* kesterite Cu2ZnGeTe4(001) with a half-Heusler HoNiSb(100) overlayer: r2SCAN+rVV10 with HSE06 band edges (remark: 4f levels left out) E_c(HoNiSb) - E_c(Cu2ZnGeTe4) 0.16 eV
* Au2CuIn2Sn (space group R3m): DFT-r2SCAN formation energy -0.13 eV/atom
* MgCdSi2P4 (space group I-4), Co on Mg's site, in the growth that favours it most: r2SCAN with HSE06 band edges E_form at the VBM (q = +3) 1.78 eV, E_form at the VBM (q = +2) 1.47 eV, E_form at the VBM (q = +1) 1.01 eV, E_form at the VBM (q = 0) 1.27 eV, E_form at the VBM (q = -1) 2.85 eV, E_form at the VBM (q = -2) 5.63 eV
* cubic Ba2YbNbO6 (barium ytterbium niobate) (space group Fm-3m): DFT-r2SCAN energy above the hull (EAH) 0.0 meV atom⁻¹, E_coh per atom 6.26 eV/atom, D_calc 7.13 g/cm^3, formation energy with SOC -3.316 eV/atom
* orthorhombic Ca3Mo2O7 (space group Cmc2_1): r2SCAN, with PBEsol+U's ε∞ max. Gamma-point phonon frequency (incl. LO/TO splitting) 753 cm⁻¹
* orthorhombic CaAuScTe3 (space group Cmcm): r2SCAN+rVV10 formation energy -1.17 eV/atom
* rhombohedral La8IrAs3Te4 (space group R-3m): r2SCAN+rVV10 PDOS(E_F) of lanthanum 5d orbitals per eV per atom of La 0.76, PDOS(E_F) of lanthanum 4f orbitals per eV per atom of La 0.075, PDOS(E_F) of iridium 5d orbitals per eV per atom of Ir 0.17, PDOS(E_F) of arsenic 4s orbitals per eV per atom of As 0.002, PDOS(E_F) of arsenic 4p orbitals per eV per atom of As 0.072, PDOS(E_F) of tellurium 5s orbitals per eV per atom of Te 0.003
* pyrite-type MgSe2 (space group Pa-3), O on Se's site: r2SCAN with HSE06 band edges charge-state transition level (0/-) referenced to the VBM 1.14 eV, charge-state transition level (0/-) under the CBM 1.50 eV, charge-state transition level (-/2-) referenced to the VBM 1.46 eV, charge-state transition level (-/2-) under the CBM 1.18 eV